First-principles data

In the lab, Eu2 O3 (C2/m) shows a heat capacity of 29.2 cal/(mol K) (monoclinic, 298 K). Eu2 O3 (space group C2/m) was studied in r2SCAN, where its Cv(50 K) equals 23.5 J/(mol K), its Cv(100 K) equals 54.0 J/(mol K), its Cv(200 K) equals 91.5 J/(mol K), its Cv(298 K) equals 107.0 J/(mol K), its Cv(600 K) equals 120.0 J/(mol K) and its Cv(1000 K) equals 123.0 J/(mol K).
Ba4 Pd1 Rh1 (space group P2_1/c) was studied in r2SCAN, where its energy above the hull (EAH) equals 22 meV/atom, its cohesive energy of the solid equals 3.27 eV/atom, its DOS at EF equals 0.74 per eV per atom, its bare Sommerfeld coefficient equals 10.50 mJ/(mol K²) and its density equals 4.89 g/cc.
Within r2SCAN, harmonic, at constant volume, cubic MgO2 is found to have a constant-volume heat capacity at 298 K (r2SCAN, harmonic approximation) of 53.1 J/(mol K).
Within PBEsol+DMFT, Se3 Te1 Ti1 W1 (space group P3m1) is found to have an electronic specific heat coefficient Cel/T of 5.934 mJ/(mol K²).